Calculated properties

Compound	Space group	Case	Theory	Remark	Result
SrPtIn4	Pmma	-	DFT-r2SCAN	-	plasma frequency 3.82 eV; root-mean-square Fermi velocity 6.28 ×10⁵ m/s; ρλ 23.2 ×10⁻¹⁶ Ω m²; ω_p,min 3.61 eV; maximum plasma frequency 4.02 eV; electrical resistivity times electron mean free path (ρ·λ) for transport along the best axis 22.3 ×10⁻¹⁶ Ω m²
amorphous La0.1818Si0.1818O0.6364	-	cerium substitutional on lanthanum (Ce_La), site average	DFT-r2SCAN	the same calculation in HSE06 failed its lab check; a learned potential made the glass	E(+/0) - E_VBM 1.84 eV; E(0/-) - E_VBM 4.29 eV